{"compound": "ZrTa2N", "space_group": "P4/nmm", "method": "r²SCAN", "SC gap [meV]": 0.30, "relative variation of the superconducting energy gap Δ [%]": 63, "London penetration depth λ_L [nm]": 53, "ξ [nm]": 200, "renormalized Sommerfeld coefficient γ_0(1 + λ_ep) [mJ/(K² mol of formula units)]": 9.2, "DOS at E_F summed over both spin channels [per eV per atom]": 0.62}
{"compound": "CdAlCl4", "space_group": "P-1", "method": "r2SCAN+rVV10", "mean onsite force constant of the cadmium atoms [N/m]": 76, "mean onsite force constant of the aluminum atoms [N/m]": 262, "mean onsite force constant of the chlorine atoms [N/m]": 95}